Computed values

We ran r²SCAN on Ru₂SrB₂ (Fddd, #70) and found that its conventional cell volume is 606.8 Å³, its number of atoms in the cell is 40 and its volume per atom is 15.17 Å³.
When Pd₅MnCd₄ (P4/mmm, #123) is calculated with r²SCAN (remark: not the ground state), the conventional cell volume (10 atoms) is 165.3 Å³ and the volume per atom is 16.53 Å³.